{"formula": "RbAgScCl6", "sg": "C2", "xc": "r2SCAN+rVV10 shifted to the HSE06 gap", "calculated onset–gap separation (E_onset − E_gap) [eV]": 0.34, "direct optical absorption onset E_onset at 10 μm⁻¹ [eV]": 2.47, "589 nm absorption coefficient due to k-conserving transitions [per μm]": 0.00, "theoretical maximum power conversion efficiency of a 0.5 μm thick solar cell from direct absorption [%]": 13.1}
{"formula": "PtNiCu2", "sg": "I4/mmm", "xc": "PBEsol+DMFT", "largest screened d-shell local moment in the paramagnetic phase [μ_B]": 0.392, "maximum instantaneous local moment of a d shell [μ_B]": 1.017}
{"formula": "SrAmO4", "sg": "Pbcm", "xc": "r²SCAN", "mean atoms-in-molecules (AIM) charge on Sr [e]": 1.67, "mean atoms-in-molecules (AIM) charge on Am [e]": 2.55, "mean atoms-in-molecules (AIM) charge on O [e]": -1.05}
{"formula": "BaSr3Co4O12", "sg": "P1", "xc": "r2SCAN+U", "hole mass m_h at 13° off the b-axis [m₀]": 2.8, "effective mass of holes at 2° to the bc-plane normal [m₀]": 4.6, "hole effective mass m_h* at 13° from the (001) normal [m₀]": 12}
{"formula": "BaCaIn2Cl6", "sg": "R3", "xc": "r2SCAN+rVV10", "ΔE(VB1–VB2) [eV]": 0.18}
{"formula": "Mg2Pd4Sn3", "case": "(001) film, about 9 Å thick ({0001} on the underlying hexagonal axes)", "xc": "optB88-vdW", "calculated bandgap energy [eV]": 0.00}
{"formula": "ordered Ta0.375Nb0.625", "sg": "P4/mmm", "xc": "r²SCAN", "maximum ρλ over the transport axes [×10⁻¹⁶ Ω m²]": 5.25}
{"formula": "Ca2PdGa6", "sg": "P-3m1", "xc": "r²SCAN", "modulus of rigidity [GPa]": 26.4, "Young's modulus [GPa]": 70.5, "negative ratio of transverse to axial strain": 0.33, "mass density [g cm⁻³]": 5.87, "K [GPa]": 69.8, "universal elastic anisotropy index": 0.36}
{"formula": "Sr2CaMgO4", "sg": "Cmmm", "xc": "LDA", "remark": "doubtful: it includes the strain energy of another functional's geometry", "formation energy referenced to the Cmmm phases of Ca3MgO4 and Sr3MgO4 [meV per atom]": 69.26}
{"formula": "CuSn2", "sg": "Fm-3m", "xc": "OFR2", "V/N [Å3/atom]": 21.7}
{"formula": "BaFe2Se3", "sg": "Pmc21", "xc": "r²SCAN", "modulus of rigidity [GPa]": 17, "Young's modulus [GPa]": 45}
{"formula": "SrPdZrS3", "sg": "P21/m", "xc": "HSE06", "calculated bandgap energy [eV]": 0.00}
{"formula": "BaLu2O4", "sg": "Pnma", "xc": "r²SCAN", "electron effective mass along b [m₀]": 0.34, "m_e* along c [m₀]": 0.89, "effective mass of electrons along the crystallographic a axis [m₀]": 1.1}
{"formula": "gupeiite (Fe3Si)", "xc": "r2SCAN0", "E_f [eV per atom]": -0.12, "measured": "formation enthalpy = -93.8 kJ/mol (298 K)"}
{"formula": "Cs2Bi2Al2O7", "sg": "P-3m1", "xc": "r²SCAN", "electron occupation of the 5p subshell per cesium atom": 5.9, "occupied Cs 5p band centre relative to the VBM [eV]": -6.24, "electron occupation of the 6s subshell per bismuth atom": 1.5, "occupied Bi 6s band centre relative to the VBM [eV]": -7.83, "electron occupation of the 6p subshell per bismuth atom": 1.6, "occupied Bi 6p band centre relative to the VBM [eV]": -2.60}
{"formula": "Y3Pd2Si3", "sg": "Cmcm", "case": "p-type carriers", "xc": "r2SCAN + spin-orbit coupling", "remark": "The undoped crystal's own electrons and holes change the coefficient by 10 μV/K or more up to 10²¹ per cm³ at 300 K, up to 10²¹ at 600 K and up to 10²¹ at 900 K, and the second set's often at heavier doping and lower temperature too. Those values hang on the overlap, and on giving electrons and holes the same relaxation time. HSE06 gives these bands no gap", "thermoelectric power (TEP) at 300 K with doping of 1e+18 per cubic centimetre [μV/K]": 4, "thermoelectric power (TEP) at 300 K with doping of 1e+19 per cubic centimetre [μV/K]": 4, "thermoelectric power (TEP) at 300 K with doping of 1e+20 per cubic centimetre [μV/K]": 4}
{"formula": "Th4GeTe4", "sg": "C2/m", "xc": "r2SCAN+rVV10", "V/N [Å3/atom]": 33.1}
{"formula": "La6MgGe2S14", "sg": "P3", "xc": "r2SCAN + spin-orbit coupling", "r2SCAN band gap with spin-orbit coupling [eV]": 2.30}
{"formula": "ZnPb4Se5", "sg": "R-3m", "xc": "LDA", "remark": "doubtful: the gap is so narrow that the bands may be crossed or inverted", "calculated bandgap energy [eV]": 0.14}
{"formula": "Sc2Mg3Ga3", "sg": "Pm", "xc": "r²SCAN", "nearest-neighbour Mg–Ga distance [Å]": 2.83, "nearest-neighbour Sc–Ga distance [Å]": 2.87, "shortest Mg–Mg distance [Å]": 2.89}
{"formula": "YBiO4", "sg": "P2/c", "xc": "r²SCAN", "E_f [eV per atom]": -2.21}
{"formula": "CaAgTeF", "sg": "P4/nmm", "xc": "r²SCAN", "static dielectric constant": 15.9}
{"formula": "BaRhZn2", "sg": "Cmcm", "xc": "r²SCAN", "perceptual lightness L*": 80, "CIELAB a*": -1, "CIE 1976 b* coordinate": 3, "CIELAB chroma C*": 3}
{"formula": "perovskite CsCaF3", "xc": "r²SCAN", "V/N [Å3/atom]": 18.4}